DFT results

Formula & Symmetry & Method & Result \\
\hline
Co2V3W(PO4)6 & P1 & r2SCAN+U & unit cell volume 439.9 Å³; number of atoms in the cell 36 \\
BAlSb2 & R3m & GGA-PBEsol & unit-cell volume (hexagonal axes, Z = 3) 281.4 Å³ \\
Al₂AsSb & R3̄m & r²SCAN & unit cell volume (hexagonal axes) 249.4 Å³; number of formula units Z 3 \\
AlB2-type beryllium diboride & - & GGA-PBE & unit cell volume 21.36 Å³; number of atoms in the cell 3; volume per atom 7.120 Å³ \\
CrLi₂NaF₆ & R3̄ & WC & cell volume (hexagonal axes, 30 atoms) 335.5 Å³; volume per atom 11.18 Å³ \\
Pt5InP & P4/mmm & PET-OMAD-S (machine-learned potential) & unit cell volume 108.6 Å³; number of atoms in the cell 7 \\
Ga3SbAs2 & I-4m2 & r2SCAN+rVV10 & unit-cell volume 292.9 Å³; number of atoms in the cell 12 \\
Au₂BaSiSe₄ & I222 & r2SCAN+rVV10 & cell volume V 432.0 Å³; number of atoms in the cell 16 \\
CaCs₂ICl₃ & Immm & r²SCAN & cell volume (14 atoms) 578.5 Å³ \\
Sr3TiRuO7 & I4mm & r2SCAN+U & volume of the unit cell 312.2 Å³; number of atoms in the cell 24; volume per atom 13.01 Å³ \\
AlB2-type TaB2 & P6/mmm & GGA-PBEsol & unit-cell volume 27.15 Å³; number of formula units Z 1; volume per atom 9.050 Å³ \\
C₇H₆Cl₄N₂O₂ & Cc & rVV10 & unit cell volume (84 atoms) 1073 Å³ \\